Simulation summary

Q: What does DFT-r2SCAN give for Ti6Sr2O13 in C2/m?
A: The unit cell volume (42 atoms) is 514.1 Å³.

Task: estimate the DFT-PBE result for Pt2SiGe in Pmc21.
Answer: unit cell volume 129.3 Å³ and number of formula units Z 2

Task: estimate the rVV10 result for AlSBr in Pmn21.
Answer: unit cell volume 154.6 Å³ and number of formula units Z 2

Task: estimate the GAM result for NiPd2IrGe2 in P-4m2.
Answer: unit cell volume 88.25 Å³ and number of atoms in the cell 6

Q: What does DFT-r2SCAN give for ordered TiSi0.5Ge0.5O4 in Immm?
A: The unit cell volume is 227.6 Å³ and the number of atoms in the cell is 24.

Task: estimate the DFT-r2SCAN result for Cd2CaAs2 in P-3m1.
Answer: unit cell volume (5 atoms) 121.2 Å³ and volume per atom 24.23 Å³

Q: What does r2SCANh give for HgMgGe2P4 in I-4?
A: The unit cell volume is 352.2 Å³ and the number of formula units Z is 2.

Task: estimate the DFT-r2SCAN result for zircon-type YAsO4.
Answer: unit cell volume (24 atoms) 314.4 Å³

Q: What does DFT-r2SCAN give for VHfN2 in P4/mmm (remark: doubtful)?
A: The unit cell volume (Z = 1) is 42.48 Å³.

Q: What does PET-OMat-S (machine-learned potential) give for In3P2As in C222?
A: The unit cell volume (24 atoms) is 659.5 Å³ and the volume per atom is 27.48 Å³.

Task: estimate the DFT-r2SCAN result for ZrPt3Rb2S6 in Fmmm.
Answer: unit cell volume 2375 Å³ and number of formula units Z 8

Q: What does r2SCAN+rVV10 give for Bi3Ba2 in Immm?
A: The unit cell volume (Z = 2) is 385.0 Å³ and the volume per atom is 38.50 Å³.

Q: What does DFT-r2SCAN give for MoTi4C5 in R-3m?
A: The unit cell volume (hexagonal axes) is 304.5 Å³, the number of formula units Z is 3 and the volume per atom is 10.15 Å³.

Task: estimate the DFT-PBEsol result for ordered Cd0.5Zn0.5S in R3m.
Answer: unit cell volume (hexagonal axes) 527.4 Å³ and number of atoms in the cell 24

Task: estimate the MACE-MPA-0 (machine-learned potential) result for Sb2GaP3 in P-6m2.
Answer: unit cell volume (6 atoms) 154.8 Å³

Q: What does DFT-PBE give for Al2Ga3As2P3 in Cm (remark: doubtful: the cell isn't fully relaxed)?
A: The unit cell volume is 441.1 Å³, the number of formula units Z is 2 and the volume per atom is 22.06 Å³.